DFT results

Q: What does r2SCAN+rVV10 give for ordered Ga0.5Al0.5N in P3m1, #156?
A: The calculated Kane energy of the transition across the least direct gap is 7.85 eV.